Simulation summary

Q: What does r²SCAN+U give for CrClF2 (space group I4_1/amd, no. 141)?
A: The conventional cell volume (32 atoms) is 604.8 Å³.

Task: estimate the PET-OMat-S (machine-learned potential) result for Cd2V2O7 (space group C2/m).
Answer: unit cell volume 327.5 Å³ and number of formula units Z 2

Task: estimate the r²SCAN+rVV10 result for CaAgSeI (space group R-3m).
Answer: unit cell volume (hexagonal axes, Z = 6) 694.8 Å³

Task: estimate the r2SCAN meta-GGA result for MnFeO(AsO4) (space group C2/c, no. 15).
Answer: volume of the unit cell (32 atoms) 390.4 Å³

Task: estimate the WC result for yttrium disulfide (YS2) (space group C2/m, no. 12).
Answer: volume of the conventional unit cell 265.3 Å³, number of formula units Z 4 and volume per atom 22.11 Å³

Task: estimate the HSE06 hybrid DFT result for Sr17Cu18AgP18 (space group C2, no. 5).
Answer: volume of the unit cell (108 atoms) 2239 Å³

Q: What does PET-OMAD-S (machine-learned potential) give for CuPt-ordered InGaAs2 (space group R3m)?
A: The cell volume V (hexagonal axes) is 306.1 Å³ and the number of formula units Z is 3.

Task: estimate the MS2 result for Li2SiTeO6 (space group R3, no. 146).
Answer: cell volume V (hexagonal axes) 296.4 Å³, number of atoms in the cell 30 and volume per atom 9.882 Å³